Calculated properties

We ran r2SCAN+rVV10, against HSE06's band edges on Ge replacing Se in ordered MgTe0.5Se0.5 (space group R3m, No. 160) and found that its defect's donor level, below the conduction-band bottom is 1.83 eV, its defect's acceptor level, above the valence-band top is 1.25 eV, its defect's deepest level, from the nearer band edge is 1.25 eV, its peak of the defect's emission is 0.24 eV and its defect's classical barrier to capture is 0.01 eV.

When Mn replacing Bi in Bi2La4O9 (space group P1, No. 1) is calculated with r2SCAN, against HSE06's band edges, the defect's donor level, below the conduction-band bottom is 2.82 eV, the defect's acceptor level, above the valence-band top is 2.56 eV and the defect's deepest level, from the nearer band edge is 1.04 eV.

We ran r2SCAN, against HSE06's band edges on the O vacancy in lutetium pyrogermanate (space group C2/m, No. 12) and found that its defect's donor level, below the conduction-band bottom is 2.80 eV, its defect's acceptor level, above the valence-band top is 4.93 eV and its defect's deepest level, from the nearer band edge is 2.80 eV.

We ran r2SCAN+rVV10, against HSE06's band edges on Pd replacing Mg in Mg3SSe2 (space group Cc, No. 9) and found that its defect's donor level, below the conduction-band bottom is 3.07 eV, its defect's acceptor level, above the valence-band top is 2.25 eV and its defect's deepest level, from the nearer band edge is 1.60 eV.

When Sn replacing Se in Ag2HgS3SeSi (space group Cm, No. 8) is calculated with r2SCAN, against HSE06's band edges, the defect's donor level, below the conduction-band bottom is 0.83 eV and the defect's deepest level, from the nearer band edge is 0.51 eV.

When an interstitial Li atom in La3O6Sn (space group R-3, No. 148) is calculated with r2SCAN, against HSE06's band edges, the defect's donor level, below the conduction-band bottom is 1.22 eV, the defect's acceptor level, above the valence-band top is 2.09 eV and the defect's deepest level, from the nearer band edge is 1.22 eV.

We ran r2SCAN, against HSE06's band edges on Co on Si's site in monoclinic Cu2SiS3 (space group Cc) and found that its defect's donor level, below the conduction-band bottom is 1.86 eV, its defect's acceptor level, above the valence-band top is 0.60 eV and its defect's deepest level, from the nearer band edge is 0.99 eV.

When interstitial Li in As2Se2S (space group C2/m) is calculated with r2SCAN+rVV10, against HSE06's band edges, the defect's donor level, below the conduction-band bottom is 0.14 eV, the defect's acceptor level, above the valence-band top is 0.97 eV and the defect's deepest level, from the nearer band edge is 0.14 eV.